Simulation summary

Crystal, Space group, Method, Result, expt.
Mn3Cr2O8, "R-3m, #166", r2SCAN meta-GGA, density 4.62 g/cm³; energy above competing phases 219 meV/atom; cohesive energy 5.01 eV/atom; states at Fermi level 0.20 per eV per atom, -
Ba(IO3)2, "Pa-3, #205", HSEsol, computed least direct gap 5.25 eV; computed band gap with spin-orbit coupling 4.98 eV; density 3.98 g/cm³; energy above competing phases 93 meV/atom, Ba(IO3)2 (C2/c): density = 5.23 g/cm³ (293 K)